{"formula": "Li4CaB2O6", "sg": "Pnnm", "case": "small hole polaron", "xc": "r²SCAN", "energy gain of the trapped state over the delocalized state [eV]": 1.09, "level energy relative to the VBM (E − E_VBM) [eV]": 2.59, "strain energy of the distorted lattice [eV]": 1.50}
{"formula": "BaSrIn2Sn2", "sg": "P63/mmc", "xc": "r²SCAN", "width of the photon-energy range with hyperbolic dispersion [eV]": 0.00, "average interband ε₂ between 800 and 2500 nm": 18}
{"formula": "Fe(SO4)F", "sg": "C2/c", "case": "(11-1) surface, ending in O over S, O and 2 O", "xc": "r²SCAN+U", "change in distance of the outermost O atoms from the slab midplane on relaxation [angstrom]": 0.02}
{"formula": "SnZn2SiO6", "sg": "R3", "case": "+1.2% biaxial strain parallel to (11-20)", "xc": "PBEsol", "min. optical phonon freq. at Γ (imag. as negative) [cm-1]": 103.7, "⟨ε_∞⟩": 4.568, "direction-averaged n(0)": 2.137}
{"formula": "Ni2VS3 (nickel vanadium sulfide)", "sg": "P2_1/m", "xc": "r²SCAN+rVV10", "formation energy [eV/atom]": -0.69}
{"formula": "Sr5Mn5O13", "sg": "P4/m", "xc": "r²SCAN+U", "r.m.s. amplitude of thermal vibration of Sr along the c-axis at T = 298 K [angstrom]": 0.072, "rms thermal displacement of Sr atoms normal to the c axis at 298 K [angstrom]": 0.078, "r.m.s. amplitude of thermal vibration of Mn along the c-axis at T = 298 K [angstrom]": 0.054, "rms thermal displacement of Mn atoms normal to the c axis at 298 K [angstrom]": 0.058, "r.m.s. amplitude of thermal vibration of O along the c-axis at T = 298 K [angstrom]": 0.077, "rms thermal displacement of O atoms normal to the c axis at 298 K [angstrom]": 0.087}
{"formula": "Li2TiCl6", "sg": "R-3", "xc": "rVV10", "min. optical phonon freq. at Γ (imag. as negative) [cm-1]": 93.51}
{"formula": "InYSeS", "sg": "R3m", "xc": "r²SCAN+SOC", "hole-band spin splitting [meV]": 0.00, "valence-band linear Rashba/Dresselhaus spin-splitting coefficient [eV Å]": 0.06, "conduction-band spin splitting Δ_c [meV]": 0.00, "conduction-band spin-splitting coefficient α [eV Å]": 0.08}